Q: What does r2SCAN+rVV10 give for tetragonal As2 Co2 Cs1 [#139]?
A: The magnetic moment per atom is 0.00 μ_B/atom.

Q: What does r²SCAN give for cubic Ag1 Cs1 [#221]?
A: The magnetic moment per atom is 0.00 μ_B/atom.

Task: estimate the HSE06 result for monoclinic Be3 Cl2 H4 [#5].
Answer: magnetic moment per atom 0.00 μ_B/atom

Task: estimate the r²SCAN result for orthorhombic K1 Pd3 Si2 [#74].
Answer: magnetic moment per atom 0.00 μ_B/atom

Task: estimate the GGA-PBE result for Mg3RuP2 [Pn-3m].
Answer: magnetic moment per atom 0.00 μ_B/atom

Q: What does r2SCAN+rVV10 give for orthorhombic Br2 Cl1 H2 Rb1 [#44]?
A: The magnetic moment per atom is 0.00 μ_B/atom.

Task: estimate the r²SCAN result for Y2CuSi3 [P-6m2].
Answer: magnetic moment per atom 0.00 μ_B/atom

Task: estimate the r2SCAN+D4 result for monoclinic Cl3 Y1 [#12].
Answer: magnetic moment per atom 0.00 μ_B/atom

Task: estimate the r²SCAN result for Cs4Pu3O12 [Immm].
Answer: magnetic moment per atom 0.00 μ_B/atom

Task: estimate the r²SCAN result for tetragonal B1 F4 Rb1 [#137].
Answer: magnetic moment per atom 0.00 μ_B/atom

Task: estimate the r2SCAN+rVV10 result for cubic I8 Li6 Pd1 [#225].
Answer: magnetic moment per atom 0.00 μ_B/atom

Task: estimate the r²SCAN result for triclinic Cl4 Cr2 Ni1 S2 [#2] (remark: the magnetic order is undecided).
Answer: magnetic moment per atom 0.44 μ_B/atom

Q: What does GGA-PBE give for orthorhombic Cr1 O4 Tl2 [#70]?
A: The magnetic moment per atom is 0.00 μ_B/atom.

Q: What does rev-vdW-DF2 give for rhombohedral Cl3 Ga1 [#167]?
A: The magnetic moment per atom is 0.00 μ_B/atom.

Q: What does r²SCAN give for hexagonal Cl6 Cs2 Hf1 [#186]?
A: The magnetic moment per atom is 0.00 μ_B/atom.

Q: What does r²SCAN give for rhombohedral Cu1 Lu2 P1 S2 [#160]?
A: The magnetic moment per atom is 0.00 μ_B/atom.

Q: What does r2SCAN+rVV10 give for cubic C2 In1 La6 Mg1 [#225]?
A: The magnetic moment per atom is 0.00 μ_B/atom.

Q: What does r²SCAN give for tetragonal Mg1 Si2 Sm2 [#127] (remark: 4f moments left out)?
A: The magnetic moment per atom is 0.00 μ_B/atom.

Task: estimate the HSE06 result for ZrTiO4 [C2/m].
Answer: magnetic moment per atom 0.00 μ_B/atom

Task: estimate the r²SCAN result for V3FeB2 [Pmm2].
Answer: magnetic moment per atom 0.17 μ_B/atom

Task: estimate the r²SCAN result for tetragonal Mg2 Ru1 Y2 [#139].
Answer: magnetic moment per atom 0.00 μ_B/atom

Q: What does r2SCAN+rVV10 give for Heusler Ni2ZrSn?
A: The magnetic moment per atom is 0.00 μ_B/atom.

Q: What does r2SCAN+D4 give for rhombohedral Br1 I1 Zr1 [#160]?
A: The magnetic moment per atom is 0.00 μ_B/atom.

Task: estimate the r²SCAN result for GdPt3B [P4mm] (remark: the magnetic order is undecided).
Answer: magnetic moment per atom 0.00 μ_B/atom

Q: What does GGA-PBE give for monoclinic F6 Mg1 Mn1 Ni1 [#8]?
A: The magnetic moment per atom is 0.56 μ_B/atom.

Task: estimate the r2SCAN+rVV10 result for Hg5As2I4 [P21].
Answer: magnetic moment per atom 0.00 μ_B/atom

Task: estimate the r2SCAN+U result for monoclinic Fe3 Li4 O8 Ti1 [#12].
Answer: magnetic moment per atom 0.00 μ_B/atom

Task: estimate the r²SCAN result for La2CCl [P63/mmc].
Answer: magnetic moment per atom 0.00 μ_B/atom

Q: What does r²SCAN give for CoNiBe3 [P4/mmm]?
A: The magnetic moment per atom is 0.00 μ_B/atom.

Task: estimate the r2SCAN+rVV10 result for orthorhombic Ni1 O2 Sr1 [#63].
Answer: magnetic moment per atom 0.00 μ_B/atom

Q: What does r2SCAN+rVV10 give for ZrBi [Pm-3m]?
A: The magnetic moment per atom is 0.00 μ_B/atom.

Task: estimate the r2SCAN+rVV10 result for orthorhombic F1 Hf1 N1 [#59].
Answer: magnetic moment per atom 0.00 μ_B/atom